First-principles data

When the (111) surface of Ba3Sn5 in Cmcm (ending in Ba over Ba and Sn) is calculated with r²SCAN, the E_surf is 0.47 J m-2. When the (010) surface of Ag4Al5 in P-1 (8.5 Å film) is calculated with PET-MAD-S 1.6 (machine-learned potential), the E_surf is 1.08 J m-2.